Simulation summary

Within PET-MAD-S 1.6 (machine-learned potential), Sc4Sn2N (space group I4/mmm, no. 139) is found to have a unit cell volume of 286.1 Å³ and a number of atoms in the cell of 14.

Within PET-MAD-S 1.6 (machine-learned potential), Ag3AlB8 (space group P6/mmm, no. 191) is found to have a cell volume (Z = 1) of 119.6 Å³.

indium bismuthide (InBi) (space group P63/mmc, no. 194) was studied in r2SCAN, where its volume of the conventional unit cell equals 118.5 Å³, its number of atoms in the cell equals 4 and its volume per atom equals 29.63 Å³.

In5P3Te3 (space group Pmm2, no. 25) was studied in r2SCAN+rVV10, where its unit-cell volume (11 atoms) equals 328.5 Å³ and its volume per atom equals 29.86 Å³.

Within PBEsol, antifluorite Li2Te (space group Fm-3m) is found to have a unit cell volume (12 atoms) of 267.9 Å³.

Within r2SCAN, CaGeO3 (space group R-3) is found to have a volume of the conventional unit cell (hexagonal axes, 30 atoms) of 347.4 Å³.

Within PBEsol, CuAu-ordered In0.5Ga0.5Sb (space group P-4m2, no. 115) is found to have a volume of the conventional unit cell (4 atoms) of 126.3 Å³.

B2 AuZn was studied in r2SCAN, where its cell volume V equals 31.20 Å³ and its number of atoms in the cell equals 2.

Within SevenNet-0 (machine-learned potential), wurtzite zinc sulphide is found to have a volume of the unit cell of 81.06 Å³, a number of atoms in the cell of 4 and a volume per atom of 20.27 Å³.

Within PET-OMat-S (machine-learned potential), HfRhPtMg (space group I-4m2, no. 119) is found to have a unit-cell volume (Z = 2) of 133.0 Å³.

Within MACE-MPA-0 (machine-learned potential), CsRbMg2Cl6 (space group P-6m2, no. 187) is found to have a cell volume V of 292.4 Å³ and a number of formula units Z of 1.

Hf2TaTe6 (space group C2/m, no. 12) was studied in r2SCAN+D3(BJ)-ATM, where its unit cell volume (18 atoms) equals 546.6 Å³ and its volume per atom equals 30.36 Å³.